* InGaPSb (P3m1, No. 156), -2.4% biaxial strain in the (0001) plane: PBEsol strain normal to the (0001) plane 1.155 %
* Lu (P63/mmc), +3% biaxial strain in the (0001) plane: PBEsol strain normal to the (0001) plane -1.346 %